First-principles data

Task: estimate the r2SCAN meta-GGA result for Pt2ZnIn2 (space group Immm).
Answer: CIELAB lightness 79, CIELAB a* 2, b* value 9 and chroma (C*ab) 9

Q: What does r2SCAN meta-GGA give for ScGeSe (space group P4/nmm)?
A: The CIELAB lightness is 71, the CIELAB a* is 10, the b* value is 1 and the chroma (C*ab) is 10.

Task: estimate the r2SCAN meta-GGA result for KAgPb2 (space group Cmcm).
Answer: CIELAB lightness 78, CIELAB a* -1, b* value -5 and chroma (C*ab) 5

Q: What does r2SCAN meta-GGA give for Mg2Ag2Zn (space group C2/m)?
A: The CIELAB lightness is 86, the CIELAB a* is 0.00, the b* value is -6 and the chroma (C*ab) is 6.

Q: What does r2SCAN meta-GGA give for Sc2MgAl (space group P4/mmm)?
A: The CIELAB lightness is 81, the CIELAB a* is -2, the b* value is 5 and the chroma (C*ab) is 5.

Q: What does r2SCAN meta-GGA give for RhIrSe6 (space group P-1)?
A: The CIELAB lightness is 75, the CIELAB a* is 0.00, the b* value is 1 and the chroma (C*ab) is 1.

Task: estimate the r2SCAN+rVV10 result for Y6As2PTe3 (space group C2/m).
Answer: CIELAB lightness 58, CIELAB a* -1, b* value -5 and chroma (C*ab) 5

Task: estimate the r2SCAN meta-GGA result for Er2Ni2In (space group Cmmm).
Answer: CIELAB lightness 78, CIELAB a* 3, b* value 4 and chroma (C*ab) 5

Q: What does r2SCAN meta-GGA give for Ni12Pd2Si7 (space group P-6)?
A: The CIELAB lightness is 78, the CIELAB a* is -1, the b* value is 4 and the chroma (C*ab) is 4.

Q: What does r2SCAN meta-GGA give for Mg6RuTe2 (space group P-62m)?
A: The CIELAB lightness is 73, the CIELAB a* is -1, the b* value is 0.00 and the chroma (C*ab) is 1.

Task: estimate the r2SCAN meta-GGA result for Gd3Ni2 (space group C2/m).
Answer: CIELAB lightness 78, CIELAB a* 1, b* value 1 and chroma (C*ab) 1

Task: estimate the r2SCAN meta-GGA result for Ca2RuAl3 (space group P6_3/mmc).
Answer: CIELAB lightness 79, CIELAB a* -5, b* value 2 and chroma (C*ab) 5

Task: estimate the r2SCAN+rVV10 result for InPo (space group R3m).
Answer: CIELAB lightness 71, CIELAB a* 0.00, b* value -7 and chroma (C*ab) 7

Task: estimate the r2SCAN+rVV10 result for NiPtBi4 (space group P2/m).
Answer: CIELAB lightness 85, CIELAB a* -2, b* value 2 and chroma (C*ab) 3

Q: What does r2SCAN meta-GGA give for Ti2Fe3Ge (space group P6_3/mmc)?
A: The CIELAB lightness is 80, the CIELAB a* is 0.00, the b* value is 3 and the chroma (C*ab) is 3.

Task: estimate the r2SCAN meta-GGA result for LaGaSn (space group P3m1).
Answer: CIELAB lightness 75, CIELAB a* 0.00, b* value -2 and chroma (C*ab) 2

Task: estimate the r2SCAN meta-GGA result for BaRh3Si2 (space group Imma).
Answer: CIELAB lightness 76, CIELAB a* -1, b* value 3 and chroma (C*ab) 3

Q: What does r2SCAN meta-GGA give for ZrZn11Al (space group C2/m)?
A: The CIELAB lightness is 83, the CIELAB a* is 0.00, the b* value is -4 and the chroma (C*ab) is 4.

Q: What does r2SCAN meta-GGA give for Rh6CuGa5 (space group Cmmm)?
A: The CIELAB lightness is 76, the CIELAB a* is 0.00, the b* value is 0.00 and the chroma (C*ab) is 0.00.

Q: What does r2SCAN meta-GGA give for CoNiPd (space group I4mm)?
A: The CIELAB lightness is 88, the CIELAB a* is -2, the b* value is 9 and the chroma (C*ab) is 9.

Task: estimate the r2SCAN meta-GGA result for USc2NbC4 (space group P2/m).
Answer: CIELAB lightness 74, CIELAB a* -3, b* value 2 and chroma (C*ab) 4

Q: What does r2SCAN meta-GGA give for TaVRuGa (space group F-43m)?
A: The CIELAB lightness is 79, the CIELAB a* is 1, the b* value is -1 and the chroma (C*ab) is 2.

Q: What does r2SCAN+rVV10 give for La8As3Te4Se (space group R-3m)?
A: The CIELAB lightness is 55, the CIELAB a* is -7, the b* value is -6 and the chroma (C*ab) is 9.

Task: estimate the r2SCAN meta-GGA result for Pd3Ga2 (space group R-3m).
Answer: CIELAB lightness 80, CIELAB a* 5, b* value 15 and chroma (C*ab) 16

Task: estimate the r2SCAN meta-GGA result for Ag2CuSbS4 (space group I-42m).
Answer: CIELAB lightness 52, CIELAB a* 2, b* value -9 and chroma (C*ab) 9

Q: What does r2SCAN+rVV10 give for La6Ir2Se3S (space group C2/m)?
A: The CIELAB lightness is 58, the CIELAB a* is -4, the b* value is -14 and the chroma (C*ab) is 14.

Q: What does r2SCAN meta-GGA give for CrMnNi2 (space group I4/mmm)?
A: The CIELAB lightness is 85, the CIELAB a* is 0.00, the b* value is 1 and the chroma (C*ab) is 1.

Q: What does r2SCAN meta-GGA give for PtAg3 (space group P-6m2)?
A: The CIELAB lightness is 85, the CIELAB a* is 3, the b* value is 13 and the chroma (C*ab) is 13.

Q: What does r2SCAN meta-GGA give for Sc2Fe3Ru (space group R-3m)?
A: The CIELAB lightness is 80, the CIELAB a* is 4, the b* value is 2 and the chroma (C*ab) is 4.

Q: What does r2SCAN meta-GGA give for Tb3CuAl3Ge2 (space group P-62m)?
A: The CIELAB lightness is 77, the CIELAB a* is 5, the b* value is -3 and the chroma (C*ab) is 5.

Q: What does r2SCAN meta-GGA give for CaLaMg4Pt2 (space group Amm2)?
A: The CIELAB lightness is 81, the CIELAB a* is 0.00, the b* value is 6 and the chroma (C*ab) is 6.

Task: estimate the r2SCAN meta-GGA result for Sc3IrO (space group Cmcm).
Answer: CIELAB lightness 72, CIELAB a* 2, b* value 10 and chroma (C*ab) 10